First-principles data

When oxygen-site nitrogen (NO) in amorphous Zn20Sn20O60 is calculated with HSE06 hybrid DFT (remark: this method missed its lab check; a learned potential made the glass; often inside a band), the site-to-site standard deviation of the vertical transition level (0 → -1) relative to the valence band maximum is 0.26 eV.
When TaSe2 in R-3m, No. 166 is calculated with r²SCAN+rVV10, the calculated VBM–CBM gap is 0.00 eV. In experiments on TaSe2 (2H, P63/mmc), the band gap is 0 eV (a metal, no gap).
We ran r²SCAN+U on the (001) surface of bonshtedtite (Na3Fe(CO3)(PO4)) (top layer NaO, then C and O) and found that its γ_surf is 0.68 J/m2.
We ran r2SCAN meta-GGA on AgZn2Al3 in Cmc21 and found that its Ag 4d PDOS per atom integrated over occupied states is 9.8, its centroid of the occupied Ag 4d PDOS (EF = 0) is -5.79 eV, its Zn 3d PDOS per atom integrated over occupied states is 9.9, its centroid of the occupied Zn 3d PDOS (EF = 0) is -8.18 eV, its Al 3p PDOS per atom integrated over occupied states is 2.5 and its centroid of the occupied Al 3p PDOS (EF = 0) is -3.80 eV.
We ran r2SCAN meta-GGA on Ca3PdN in Pm-3m, No. 221 and found that its EFG Vzz (Ca) is -10.6 ×10²¹ V/m², its calcium electric field gradient (EFG) asymmetry parameter is 0.00, its modulus of the calcium nuclear quadrupole coupling e²Qq/h is 10.5 MHz, its highest NQR transition frequency for Ca is 2.25 MHz, its EFG Vzz (Pd) is 0.00 ×10²¹ V/m² and its EFG Vzz (N) is 0.00 ×10²¹ V/m².
We ran r²SCAN+U on KLiPuCl5 in C2/c, No. 15 and found that its Li–Cl nearest-neighbor distance is 2.36 Å, its Pu–Cl nearest-neighbor distance is 2.72 Å and its K–Cl nearest-neighbor distance is 3.13 Å.
When a film of Ti0.6Ba0.4O1.6 on 4H-SiC is calculated with r²SCAN with hybrid band edges (remark: a learned potential made the glass), the valence-edge offset (barrier for holes) is 2.238 eV.
We ran DFT (PBEsol) on the (010) surface of ordered Hf0.6Ti0.4C in Immm, No. 71 (9.0 Å film) and found that its N(E) within ~0.2 eV of EF is 0.182 states/eV per atom.
When Pt2VGa in P4/mmm, No. 123 is calculated with r2SCAN meta-GGA, the wavelength at the reflectance minimum is 630 nm and the reflectance at the dip is 51 %.
We ran r2SCAN meta-GGA on Y3Cu2Zn9 in Immm, No. 71 and found that its E_form is -0.35 eV/atom.
We ran DFT (PBEsol) on MgB2GeO6 in R-3, No. 148 (+3% biaxial strain in the (11-20) plane) and found that its calculated VBM–CBM gap is 4.17 eV.
When Eu3TaO6 in R-3, No. 148 is calculated with r2SCAN meta-GGA, the electronic density of states N(EF) with SO coupling is 1.35 per eV per atom.
We ran r2SCAN meta-GGA on Sc4InGeN2 in P-6m2 and found that its ε1 at 633 nm is -1.3 and its imaginary permittivity ε″ at 633 nm is 12.
We ran r2SCAN meta-GGA on Fr2SnO3 in Cmcm, No. 63 and found that its average net Bader charge per Fr atom is 0.85 e, its average net Bader charge per Sn atom is 2.36 e and its average net Bader charge per O atom is -1.35 e.
We ran r2SCAN meta-GGA on Sr4Sn5Si2 in P2/m and found that its E_form is -0.53 eV/atom.
We ran HSE06 + SOC on TiS3 in Cmcm, No. 63 and found that its S (undoped, 600 K) is 82 uV/K and its S (undoped, 900 K) is 49 uV/K.
We ran r2SCAN meta-GGA on Sc2Mg3Co2 in Cmmm and found that its 11 component of the elastic stiffness tensor in Voigt notation is 85.7 GPa, its 12 component of the elastic stiffness tensor in Voigt notation is 45.1 GPa, its 13 component of the elastic stiffness tensor in Voigt notation is 52.1 GPa, its 22 component of the elastic stiffness tensor in Voigt notation is 81.6 GPa, its 23 component of the elastic stiffness tensor in Voigt notation is 31.2 GPa and its 33 component of the elastic stiffness tensor in Voigt notation is 95.3 GPa.
When Rb2AgAlH6 in I4/mmm is calculated with r2SCAN meta-GGA, the energy above the convex hull is 67 meV per atom, the E_coh per atom is 2.38 eV/atom and the ρ is 3.65 g/cm^3.
When NbMoS4 in P-6m2, No. 187 is calculated with r²SCAN+rVV10, the normalized volume derivative of the magnetic moment, (V/M)(dM/dV) is 1.29 and the inverse volume compressibility is 36.8 GPa.
When ScZr2Zn in I-4m2 is calculated with SCAN, the N(E) within ~0.2 eV of EF is 1.098 states/eV per atom and the Fermi-surface average of vF is 2.584 10⁵ m/s.
When Pb8Fe3F24 in P-1, No. 2 is calculated with r²SCAN+U shifted to the HSE06 gap, the calculated E_onset − Eg is 1.75 eV, the direct optical absorption onset E_onset at 10 μm⁻¹ is 6.16 eV, the 589 nm absorption coefficient due to k-conserving transitions is 0.00 per μm and the ideal solar cell efficiency η (thickness L = 0.5 μm, direct absorption) is 0.5 %.
We ran r²SCAN+U on La5FeRe3O16 in P-1, No. 2 and found that its 44 component of the elastic stiffness tensor in Voigt notation is 64.4 GPa, its 55 component of the elastic stiffness tensor in Voigt notation is 71.1 GPa, its 66 component of the elastic stiffness tensor in Voigt notation is 71.7 GPa, its 14 component of the elastic stiffness tensor in Voigt notation is 6.3 GPa, its 15 component of the elastic stiffness tensor in Voigt notation is -0.7 GPa and its 16 component of the elastic stiffness tensor in Voigt notation is -12.6 GPa.
We ran HSE06 + SOC on Hg2BeTe3 in Cmc21, No. 36 and found that its Seebeck coefficient at zero doping and 600 K with 1/τ(E) ∝ DOS(E) is -780 uV/K and its Seebeck coefficient at zero doping and 900 K with 1/τ(E) ∝ DOS(E) is -525 uV/K.
We ran HSE06 + SOC on valence-band holes in BaSe2F10 in C2/c, No. 15 and found that its maximum PF/τ at 300 K is 19 ×10¹⁰ W/(m K² s), its maximum PF/τ at 600 K is 21 ×10¹⁰ W/(m K² s) and its maximum PF/τ at 900 K is 19 ×10¹⁰ W/(m K² s).